DFT results

HfO2 in Pca21, F on O's site next to a vacancy of Hf by DFT-HSE06 (remark: F_O–v_Hf(-5) may not be converged; F_O–v_Hf can rearrange into a lower defect) → net spin moment (charge -5) 0 μB